Calculated properties

Formula & Space group & Case & Functional & Result \\
\hline
Mn$_{2}$FePtCo$_{2}$ & P4mm & - & WC & DOS within ~0.2 eV of E$_{F}$ 0.887 states/eV per atom; spin polarization around the Fermi energy 10.44 %; highest spin moment of any atom 3.207 μ_B \\
ZnIn$_{2}$TeSe$_{3}$ & P1 & F incorporated on the Te sublattice & HSE06 & transition level ε(1+/1-) measured from the VBM 1.22 eV; transition level ε(1+/1-) measured down from the CBM 0.44 eV \\
Sc$_{3}$AlTe$_{6}$ & Cmc2$_{1}$ & - & r2SCAN+rVV10 & volume 29 A^3/atom \\
MgSnSe$_{2}$ & R$\bar{3}$m & at 2 gigapascals & SOGGA & volume 22 A^3/atom \\